Computed values

* K3NbO2S2 (No. 42): r2SCAN+rVV10 b-axis electron effective mass 1.1 m_0, m_e* along a 1.3 m_0, electron effective mass along the c axis 4.8 m_0